Q: What does evGW0 from r2SCAN give for cubic tricesium bismuthide (space group Fm3̄m, No. 225)?
A: The least direct gap by evGW0 is 1.84 eV.

Q: What does evGW0 from r2SCAN give for orthorhombic MgP₂ (space group Pna2₁, No. 33)?
A: The least direct gap by evGW0 is 2.69 eV.

Task: estimate the evGW0 from r2SCAN result for orthorhombic ZnTiMoO₆ (space group Pbcn, No. 60).
Answer: least direct gap by evGW0 4.26 eV